1. K$_{3}$Cu$_{2}$O$_{4}$ (Cmcm, No. 63), T/K = 300: DFT (r2SCAN) median speed (heat carriers along the worst direction) 2.1 km/s, median lifetime (heat carriers along the worst direction) 4.4 ps
2. AgZnIn$_{4}$ (P4/mmm, No. 123): DFT (r2SCAN) states at the Fermi level 0.36 per eV per atom
3. ScInTe$_{3}$ (Cmc2$_{1}$, No. 36), interstitial tellurium: hybrid DFT (HSE06) transition level above valence band (+2/+1) 0.04 eV, transition level below conduction band (+2/+1) 1.12 eV, transition level above valence band (+1/0) 0.12 eV, transition level below conduction band (+1/0) 1.04 eV, transition level above valence band (0/-1) 1.01 eV, transition level below conduction band (0/-1) 0.15 eV
4. film of Cu (001) on SnO (001) (litharge type): r2SCAN+rVV10 (remark: this method failed a lab check: a work of adhesion's change between two substrates) work of separation 1.29 J/m², work of adhesion (at most twice the metal's surface energy) 1.29 J/m², contact angle 111 degrees
5. GdSH (P4/nmm, No. 129): BEEF-vdW net moment 2.33 μB per atom
6. Co$_{2}$NiAl (P4/mmm, No. 123): DFT (PBEsol) (remark: without LO-TO splitting) top optical phonon 357 cm⁻¹
7. Zn$_{6}$SSe$_{4}$Te (P3m1, No. 156): DFT (LDA) (remark: doubtful: it includes the strain energy of another functional's geometry) energy of formation -0.54 eV per atom
8. ZrSn$_{2}$S$_{5}$Se (P3m1, No. 156), (0001)-plane biaxial strain: +1.6%: rVV10 (remark: without LO-TO splitting) top optical phonon 315 cm⁻¹
9. NaTeF$_{5}$ (Pnma, No. 62): DFT (r2SCAN) hole mass (along c) 5.4 m_e, hole mass (along a) 7.0 m_e, hole mass (along b) 8.0 m_e
10. MgIr2Si2 (I4/mmm): DFT (r2SCAN) resistivity times mean free path along worst axis 18.3 ×10⁻¹⁶ Ω m²
11. HfZr2Ga2 (P4/mbm), Sn substituting for Ga, 1 in 12: MACE-MPA-0 (machine-learned potential) substitution energy 0.27 eV
12. P4/mmm FePt(100) on P3121 Te(10-10): r2SCAN+rVV10 with HSE06 band edges (remark: this method failed a lab check: a barrier's change between two metals on one substrate) electron barrier 0.408 eV, hole barrier 0.00379 eV
13. CsThHf4Zr4N10 (P-3m1): DFT (r2SCAN) energy of formation -1.73 eV per atom
14. Ni3Co2 (Cmmm), on the lattice of Rh3Co2: PET-OMat-S (machine-learned potential) bulk modulus 75 GPa
15. Mn$_{3}$N (P6$_{3}$22, No. 182), (20$\bar{2}$1) surface plane: DFT (r2SCAN) surface energy 1.63 J/m²
16. K$_{2}$BaCd$_{2}$H$_{8}$ (R$\bar{3}$m, No. 166): DFT (r2SCAN) volume 16.5 Å³ per atom
17. Fm-3m NaBr(100) on Pmmm KAuO2(010): r2SCAN+rVV10 with HSE06 band edges valence offset (film less substrate) -2.66 eV, conduction offset (film less substrate) -0.227 eV
18. YRu2RhB2 (Cmmm): DFT (r2SCAN) volume 13.1 Å³ per atom
19. V$_{2}$CAs MAX phase: DFT (r2SCAN) electron phonon coupling lambda 0.48, three lowest branches share of lambda 10 %, superconducting temperature 1.9 K, superconducting temperature anisotropic 2.3 K, superconducting temperature by McMillan's formula 2.1 K, superconducting temperature by Allen and Dynes formula 2.2 K
20. HfNbMn$_{4}$ (F$\bar{4}$3m, No. 216): DFT (r2SCAN) (remark: metallic, and in good metals electrons carry most of the heat) bulk over shear modulus 1.01, longitudinal sound speed 4.86 km/s, transverse sound speed 3.18 km/s, mean sound speed 3.48 km/s, Debye temperature 416 K, minimum lattice thermal conductivity 1.0 W/(m K)
21. CaFeO$_{2}$Cl (C2/m, No. 12), T/K = 600: r2SCAN+U cubic forces at classical thermal displacements percent of harmonic 25, four phonon percent of heat carrying phonons scattering 16, tunnelling percent of conductivity 17
22. TiCo2NiSi2 (Pmn21), (100) surface, 3.6 Å film: DFT (r2SCAN) surface energy 2.16 J/m²
23. PbO$_{2}$ (I4/m, No. 87), (120) surface plane: DFT (r2SCAN) surface energy 0.57 J/m²
24. LiCrF$_{4}$ (I4$_{1}$md, No. 109): r2SCAN+U energy above hull 0.0 meV/atom, density 3.58 g/cm³
25. Au(111) on YF3(111) (β-YF3 structure): r2SCAN+rVV10 spacing 2.11 Å
26. SrPd$_{3}$Sb (Imma, No. 74): DFT (r2SCAN) interband ε2 (0.5 eV) 32, interband ε2 (0.75 eV) 21, interband ε2 (1 eV) 14, interband ε2 (1.25 eV) 20, interband ε2 (1.5 eV) 24, interband ε2 (2 eV) 15
27. MgSb2Te4 (R-3m): r2SCAN+rVV10 highest phonon frequency 242 cm-1, highest longitudinal phonon frequency at gamma 242 cm-1, mean phonon frequency 103 cm-1, Debye temperature of the mean phonon frequency 197 K, widest phonon gap 0 cm-1, zero point energy 19.1 meV/atom
28. RbGdMgTe3 (Cmcm): r2SCAN+rVV10 mean electron mass 25.00 electron masses
29. B4CO4 (I-4): r2SCAN shifted to the HSE06 gap onset of direct absorption at 1 per μm 7.37 eV, theoretical onset above band gap 0.34 eV, onset of direct absorption at 10 per μm 8.49 eV, direct absorption at 589 nm 0.00 per μm, efficiency of an ideal solar cell 0.5 μm thick by direct absorption 0.0 %
30. Mg$_{3}$BN$_{3}$ (P4/mmm, No. 123), [001] axis strained uniaxially by -1%: DFT (PBEsol) lowest optical phonon at the zone centre (negative if imaginary) 151.2 cm⁻¹
31. C$_{32}$H$_{24}$Cl$_{2}$Cu$_{2}$N$_{4}$O$_{6}$ (P$\bar{1}$, No. 2): r2SCAN+rVV10 effective density of valence states at 300 K 5.8e+20 per cm³, distance to the next valence band of its spin 0.03 eV, distance to the valence top of the other spin 0.18 eV
32. PrMnGeO5 (P-1): r2SCAN+U elastic constant (C11) 207 GPa, elastic constant (C12) 101 GPa, elastic constant (C13) 82.0 GPa, elastic constant (C22) 225 GPa, elastic constant (C23) 76.8 GPa, elastic constant (C33) 236 GPa